{"formula": "C18H12Br2F4N2", "sg": "P-1", "xc": "r2SCAN+rVV10", "number of electrons in occupied 4p states per Br atom": 4.9, "barycentre of the filled part of the Br 4p band referenced to the valence band edge Ev [eV]": -2.44, "number of electrons in occupied 2p states per F atom": 5.2, "barycentre of the filled part of the F 2p band referenced to the valence band edge Ev [eV]": -6.26}
{"formula": "amorphous Zr0.9P0.1O2.05/4H-SiC interface", "xc": "dielectric-dependent PBE0", "remark": "a learned potential made the glass", "computed insulator bandgap Eg [eV]": 5.796}
{"formula": "ordered Au4Sn0.5Si0.5", "sg": "P-42m", "xc": "r2SCAN", "density [g/cm3]": 14.52, "mean nearest-neighbour (NN) spacing [angstrom]": 2.531, "a-axis lattice constant [angstrom]": 5.989, "c-axis lattice parameter [angstrom]": 5.493, "average distance between Si and its 8 nearest neighbours [angstrom]": 2.513, "average distance between Sn and its 8 nearest neighbours [angstrom]": 2.723}
{"formula": "Ca5MnCl12", "sg": "C2/m", "case": "(133) surface", "xc": "r2SCAN+U+rVV10", "surface energy per unit area [J m⁻²]": 0.32}
{"formula": "La2Ni4CuAs3", "sg": "P-4m2", "xc": "r2SCAN", "magnitude of the Cu quadrupole coupling constant [MHz]": 15.9, "maximum copper nuclear quadrupole resonance (NQR) frequency [MHz]": 7.97}
{"formula": "ZnPb4Te2Se3", "sg": "Cm", "xc": "HSE06", "E_f [eV atom⁻¹]": -0.50}
{"formula": "Fe3Al5O12", "sg": "C2/m", "xc": "r2SCAN+U", "mh at 3° to the (100) plane normal [m0]": 12, "hole effective mass along the b axis [m0]": 19}
{"formula": "Sr2Pt3InGa4", "sg": "P-4m2", "xc": "r2SCAN", "density of states at the Fermi level with spin-orbit coupling [per eV per atom]": 0.45}
{"formula": "Rb2RhCl4F2", "sg": "C2/m", "xc": "r2SCAN+rVV10", "computed minimum direct energy gap [eV]": 0.36}
{"formula": "barium ditelluride (BaTe2)", "sg": "I4/mcm", "xc": "r2SCAN+rVV10", "effective mass of conduction electrons within the a–b plane [m0]": 0.34, "conduction-band effective mass along c [m0]": 1.6}
{"formula": "Mn2CoPo3", "sg": "Cmc21", "xc": "r2SCAN", "density [g/cm3]": 7.76, "decomposition energy (negative if stable) [meV per atom]": 195, "E_coh [eV atom⁻¹]": 2.97, "total DOS at the Fermi energy [per eV per atom]": 0.23}
{"formula": "BL ZrBr", "xc": "r2SCAN+rVV10", "interlayer separation energy [J m⁻²]": 0.279, "in-plane interlayer spring constant per unit area (k∥) [GPa/nm]": 10.6, "z_min(upper-layer nuclei) − z_max(lower-layer nuclei) [angstrom]": 3.279}
{"formula": "Cr3PdB3", "sg": "Cmcm", "xc": "r2SCAN", "number of electrons in occupied 3d states per Cr atom": 5.0, "barycentre of the filled part of the Cr 3d band referenced to the Fermi energy [eV]": -2.34, "number of electrons in occupied 4d states per Pd atom": 9.0, "barycentre of the filled part of the Pd 4d band referenced to the Fermi energy [eV]": -4.67, "number of electrons in occupied 2p states per B atom": 2.6, "barycentre of the filled part of the B 2p band referenced to the Fermi energy [eV]": -4.62}
{"formula": "Zr3NiRhIrAl3", "sg": "P-6", "xc": "r2SCAN", "imaginary part of the interband dielectric function at 0.5 eV": 54, "imaginary part of the interband dielectric function at 0.75 eV": 24, "imaginary part of the interband dielectric function at 1 eV": 26, "imaginary part of the interband dielectric function at 1.25 eV": 36, "imaginary part of the interband dielectric function at 1.5 eV": 35, "imaginary part of the interband dielectric function at 2 eV": 25}
{"formula": "HfNi7", "sg": "Fm-3m", "xc": "r2SCAN", "unscreened plasma energy of the conduction electrons [eV]": 3.62, "lowest bulk plasmon energy [eV]": 11.80, "Q_LSP (−ε′/ε″) at 633 nm": 0.27, "fraction of incident sunlight absorbed by an opaque specimen [%]": 37, "luminous transmittance T_lum for a 10 nm thin film [%]": 24, "⟨ε2^inter⟩ (800–2500 nm)": 53}
{"formula": "non-crystalline Al0.53Hf0.47Ox", "xc": "r2SCAN+rVV10", "remark": "a learned potential made the glass; this method failed its lab check; its conductivities tend to be low", "thermal conductivity (Allen-Feldman, 600 K) [W/(m K)]": 1.12}
{"formula": "Ti2RhCu", "sg": "I4/mmm", "xc": "r2SCAN", "Fermi-level density of states [per eV per atom]": 0.86}
{"formula": "NaScGe2O6", "sg": "C2/c", "xc": "r2SCAN", "Fröhlich α (electrons)": 2.01, "electron-polaron binding energy Eb [meV]": 144, "effective mass of the electron polaron [m0]": 0.72, "mean LO phonon frequency ωLO [meV]": 70}
{"formula": "(001) ThGeS surface", "sg": "I4/mmm", "xc": "r2SCAN", "surface energy per unit area [J m⁻²]": 0.57}
{"formula": "Mg2AgAlSe4", "sg": "I-42m", "xc": "TPSS", "harmonic average of the effective mass of holes over crystal directions [m0]": 1.601}
{"formula": "Ba2Pb2As2O", "sg": "I4/mmm", "xc": "PBEsol", "N(E) within ~0.2 eV of EF [states/eV per atom]": 0.156, "polycrystalline shear modulus in the Voigt-Reuss-Hill approximation [GPa]": 26.34, "Young's modulus (Voigt–Reuss–Hill average) [GPa]": 66.83, "elastic stiffness constant C11 [GPa]": 103.3, "elastic stiffness constant C12 [GPa]": 27.09, "elastic stiffness constant C13 [GPa]": 21.09}
{"formula": "(10-10) 6H-perovskite Ba3MgIr2O9 surface", "case": "terminated by half a plane of Ba2Mg2 over O", "xc": "r2SCAN", "surface relaxation Δz of the outer Ba atoms (relative to the slab center, outward positive) [angstrom]": -0.16, "surface relaxation Δz of the outer Mg atoms (relative to the slab center, outward positive) [angstrom]": -0.40}
{"formula": "Y2P4O13", "sg": "C2221", "xc": "r2SCAN", "distance to the convex hull [meV per atom]": 7, "E_coh [eV atom⁻¹]": 6.00, "density [g/cm3]": 3.23}
{"formula": "Cs2NaCrCl6", "sg": "Fm-3m", "xc": "r2SCAN+U+rVV10", "distance to the convex hull [meV per atom]": 0.0, "density [g/cm3]": 3.45}
{"formula": "TiTaVCo3Ge2Bi", "sg": "Cm", "xc": "HSE06", "computed minimum direct energy gap [eV]": 1.62}
{"formula": "Sr2Mg17", "sg": "P63/mmc", "case": "(0001) surface, ending in Mg over 3 Mg and, on the other side, ending in Sr2Mg6 over Mg", "xc": "r2SCAN", "γ_avg [J m⁻²]": 0.75, "azimuthally averaged mean surface stress (tensile > 0) [N/m]": 0.3}
{"formula": "Li2Ni(PO4)F", "sg": "Pnma", "xc": "r2SCAN+U", "computed minimum direct energy gap [eV]": 4.18}
{"formula": "Sm2Mn3Sb4S12", "sg": "P-1", "xc": "r2SCAN", "electron mass 7° off the a-axis [m0]": 0.46, "electron effective mass at 6° from [01−1] [m0]": 0.59, "electron effective mass at 17° from [111] [m0]": 1.1}
{"formula": "TiAl(110) deposited on PrHg(110)", "xc": "r2SCAN+rVV10", "work of interfacial separation [J m⁻²]": 2.07, "minimum distance across the interface d_min [angstrom]": 2.79, "contact potential difference [eV]": 0.836}
{"formula": "Cs3YAc2S6", "sg": "C2/m", "xc": "HSE06", "computed minimum direct energy gap [eV]": 3.54, "computed band gap in the presence of spin-orbit coupling [eV]": 3.34, "computed minimum direct band gap with spin-orbit coupling [eV]": 3.44}
{"formula": "Na2CuPt2O6", "sg": "C2/m", "xc": "r2SCAN+U", "highest spin moment in any atom-centred sphere [μ_B]": 0.70}
{"formula": "spinel magnesium cobaltite", "xc": "r2SCAN+U", "K/μ": 2.49, "vl [km/s]": 7.98, "transverse speed of sound [km/s]": 4.08, "average acoustic velocity [km/s]": 4.57, "Debye characteristic temperature [K]": 644, "amorphous limit of the lattice thermal conductivity [W/(m K)]": 2.0}